Calculations on TiAl2 on InAlAs2(110) with DFT-r2SCAN yield an interface energy of 0.78 J/m^2.